First-principles data

We ran r2SCAN+U on Ni$_{2}$Co(PO$_{4}$)$_{2}$ (space group P2$_{1}$) and found that its vibrational entropy (50 K) is 9 J/(mol K), its vibrational entropy (100 K) is 43 J/(mol K), its vibrational entropy (200 K) is 130 J/(mol K), its vibrational entropy (298 K) is 207 J/(mol K), its vibrational entropy (600 K) is 385 J/(mol K) and its vibrational entropy (1000 K) is 537 J/(mol K).
We ran PBEsol+DMFT on NiAs-type CoS (space group P63/mmc) and found that its electronic heat capacity coefficient γ is 3.872 mJ/(mol K²).
When Hf$_{4}$Ru$_{3}$Co (space group Pmmm) (at the lattice parameters of Hf$_{4}$Fe$_{3}$Co) is calculated with PBEsol+DMFT, the electronic heat capacity coefficient γ is 13.176 mJ/(mol K²).
When Sc6PtGa2 (space group Immm) is calculated with r²SCAN, the energy above hull is 54 meV/atom, the cohesive energy is 4.60 eV/atom, the states at Fermi level is 0.59 per eV per atom, the unenhanced Sommerfeld coefficient is 12.51 mJ/(mol K²), the density is 5.40 g/cm³ and the formation energy with spin-orbit coupling is -0.656 eV/atom.
When Y$_{2}$Ni$_{4}$AlSi$_{3}$ (space group P-4m2) (+1.6% biaxial strain parallel to (001)) is calculated with PBEsol+DMFT, the electronic heat capacity coefficient γ is 15.26 mJ/(mol K²).
When CaNi$_{2}$Si (space group P6$_{3}$/mmc) is calculated with r²SCAN, the energy above hull is 0.0 meV/atom, the cohesive energy is 4.56 eV/atom, the states at Fermi level is 0.54 per eV per atom, the unenhanced Sommerfeld coefficient is 5.08 mJ/(mol K²) and the density is 4.61 g/cm³.
We ran r2SCAN, harmonic on Y$_{2}$WN$_{4}$ (space group Pnma) and found that its ratio of the lowest phonon gap's upper edge to its lower (1 if there is no gap) by r2SCAN is 1.3, its zero-point energy by r2SCAN is 69.4 meV per atom and its vibrational entropy at 298 K by r2SCAN is 140.7 J/(mol K).
When Y$_{2}$PdTe (space group Cmcm) is calculated with r2SCAN+rVV10, the energy above hull is 39 meV/atom, the cohesive energy is 5.11 eV/atom, the states at Fermi level is 0.71 per eV per atom, the unenhanced Sommerfeld coefficient is 6.72 mJ/(mol K²), the density is 6.66 g/cm³ and the formation energy with spin-orbit coupling is -1.198 eV/atom.
We ran r²SCAN on HfZrGa$_{2}$ (space group I-4m2) and found that its energy above hull is 0.0 meV/atom, its cohesive energy is 5.10 eV/atom, its states at Fermi level is 0.43 per eV per atom, its unenhanced Sommerfeld coefficient is 4.08 mJ/(mol K²), its density is 9.03 g/cm³ and its formation energy with spin-orbit coupling is -0.664 eV/atom.
We ran r²SCAN on NiPd$_{4}$Cu$_{3}$ (space group P4/mmm) and found that its energy above hull is 13 meV/atom, its cohesive energy is 4.18 eV/atom, its states at Fermi level is 0.42 per eV per atom, its unenhanced Sommerfeld coefficient is 7.92 mJ/(mol K²) and its density is 10.59 g/cm³.
We ran PET-OMAD-S (machine-learned potential) on Mg$_{2}$SiGeAs$_{4}$ (space group I-4) and found that its mean linear thermal expansion coefficient at 300 K is 2.934 10⁻⁶/K, its mean Grüneisen parameter at 300 K is 0.318, its heat capacity at constant pressure at 300 K is 181.76 J/(mol K) and its entropy at 298.15 K is 253.68 J/(mol K).
We ran r²SCAN on Sc$_{4}$Ni$_{3}$Zn (space group P4/mmm) and found that its energy above hull is 19 meV/atom, its cohesive energy is 4.38 eV/atom, its states at Fermi level is 0.69 per eV per atom, its unenhanced Sommerfeld coefficient is 13.04 mJ/(mol K²) and its density is 5.38 g/cm³.
We ran PBEsol+DMFT on VWHfTe6 (space group P3m1) and found that its electronic heat capacity coefficient γ is 23.022 mJ/(mol K²).
When Ag9In4 with Au on 7 of 36 Ag sites is calculated with r²SCAN, the volume change on forming from the elements is -6.06 %, the heat of formation is -0.1016 eV/atom and the energy above competing phases is 0.031 eV/atom.
When RbBiS$_{2}$ (space group R-3m) is calculated with r2SCAN+rVV10, the isochoric heat capacity (50 K) is 42.8 J/(mol K), the isochoric heat capacity (100 K) is 72.8 J/(mol K), the isochoric heat capacity (200 K) is 91.2 J/(mol K), the isochoric heat capacity (298 K) is 95.6 J/(mol K), the isochoric heat capacity (600 K) is 98.8 J/(mol K) and the isochoric heat capacity (1000 K) is 99.2 J/(mol K).
When Sc$_{3}$IrO$_{6}$ (space group R-3) is calculated with r2SCAN, harmonic, the ratio of the lowest phonon gap's upper edge to its lower (1 if there is no gap) by r2SCAN is 1, the zero-point energy by r2SCAN is 69.2 meV per atom and the vibrational entropy at 298 K by r2SCAN is 171 J/(mol K).